crystal  space group  system  theory  result
LaPdAgIn  R3m, No. 160  -  r²SCAN  width of hyperbolic range 0.00 eV; mean interband ε2 from 800 to 2500 nm 33
Mg2In9Ga  P4/mmm  -  r²SCAN  elastic constant (C11) 56.1 GPa; elastic constant (C12) 37.4 GPa; elastic constant (C13) 41.4 GPa; elastic constant (C33) 51.1 GPa; elastic constant (C44) 6.1 GPa; elastic constant (C66) 9.0 GPa
Ag2SiO3  P212121  P on Si's site, in equilibrium with the phases into which the crystal would decompose  r2SCAN with HSE06 band edges  formation energy with Fermi level at valence band top (charge +1) -0.13 eV; formation energy with Fermi level at valence band top (charge 0) 1.80 eV
NaZn2InTe4  I-42m, No. 121  -  r2SCAN+rVV10  hole mass (in the ab plane) 0.74 m_e; hole mass (along c) 0.80 m_e